Sn3AsTeSe (space group #11) by r2SCAN+rVV10 -> energy above hull 77 meV/atom, cohesive energy 3.32 eV/atom, states at Fermi level 0.36 per eV per atom, unenhanced Sommerfeld coefficient 5.10 mJ/(mol K²), density 6.37 g/cm³, formation energy with spin-orbit coupling -0.199 eV/atom
silicon lanthanum titanium oxide glass (La/(Si+La+Ti) = 0.19, Ti/(Si+La+Ti) = 0.14) by r2SCAN+rVV10 (remark: a learned potential made the glass) -> vibrational entropy at 300 K 2.02 k_B per atom, zero-point energy 91.5 meV/atom
silver indium aluminum selenide (AgIn4AlSe8) (space group #111) by r2SCAN+rVV10 -> isochoric heat capacity (50 K) 141 J/(mol K), isochoric heat capacity (100 K) 242 J/(mol K), isochoric heat capacity (200 K) 312 J/(mol K), isochoric heat capacity (298 K) 332 J/(mol K), isochoric heat capacity (600 K) 344 J/(mol K), isochoric heat capacity (1000 K) 347 J/(mol K)
Sc4AgAl3 (space group I4/mmm) by DFT-r2SCAN -> energy above hull 9 meV/atom, cohesive energy 4.14 eV/atom, states at Fermi level 0.60 per eV per atom, unenhanced Sommerfeld coefficient 11.28 mJ/(mol K²), density 3.90 g/cm³